η-TiNi3 [P63/mmc, No. 194] by r2SCAN -> percent change of axes for 1 percent of volume (a) 0.34, percent change of axes for 1 percent of volume (c) 0.32
NBrCl [P-1, No. 2] by r²SCAN+D4 -> volume 27.5 Å³/atom
YAg2Si2 [I4/mmm, No. 139], Ca_Y, substitution level 1/5 by HISS -> density of states within about 0.4 eV of the Fermi level 0.182 states/eV per atom
Ta2V2Si4SbP3 [I4mm, No. 107] by BEEF-vdW -> density of states within about 0.4 eV of the Fermi level 0.291 states/eV per atom, energy of mixing from TaVSi2Sb2 and TaVSi2P2 in the P4mm structure 82.48 meV/atom
a-Al42.86N14.29O42.86, Ni_Al by HSE06 (remark: this method failed its lab check in oxides; a learned potential made the glass; often metastable) -> standard deviation over sites of the transition level above valence band (-1/-2) 0.78 eV
B2S3 [Cc, No. 9] by r2SCAN -> bulk modulus 86 GPa
In(SeO3)Cl [Pbca, No. 61] by HSE06 -> calculated layer band gap 5.20 eV
YScN2 [R-3m, No. 166], at T = 600 K by r2SCAN -> frequency below which heat is carried in 100 nm grains (50%) 150 cm-1, frequency below which heat is carried in 100 nm grains (90%) 389 cm-1
Ba2Pd4AlSn [P-3m1, No. 164] by r2SCAN -> volume 25.1 Å³/atom
KTlGeSe3 [C2/m] by r²SCAN+rVV10 -> energy above hull 0.0 meV/atom, cohesive energy 3.30 eV/atom, density 5.09 g/cm³, formation energy with spin-orbit coupling -0.700 eV/atom
Zn2(SO3)(SO4) [P-1], at 300 K by r2SCAN -> frequency below which heat is carried (50%) 45 cm-1, frequency below which heat is carried (90%) 209 cm-1
zircon-type ThSiO4(110)/wurtzite-stannite Cu2MgSiS4(110) heterointerface by r²SCAN+rVV10 with HSE06 band edges -> valence offset (film less substrate) -3.25 eV, conduction offset (film less substrate) 0.442 eV
α-Al2O3, Fe_Al by HSE06 -> transition level above valence band (-1/-2) 7.54 eV, transition level below conduction band (-1/-2) 0.56 eV
Fr3ZnF6 [Fm-3m, No. 225] by r2SCAN -> plasma frequency 1.52 eV, rms Fermi velocity 2.34 ×10⁵ m/s, resistivity times mean free path 50.7 ×10⁻¹⁶ Ω m², spin polarisation of current -100 %
InVO4(1 0 1) [I41/amd, No. 141] by r2SCAN -> surface energy 0.75 J/m2
AgCu3Al6 [P3m1, No. 156] by PET-OMat-S (machine-learned potential) -> bulk modulus 93 GPa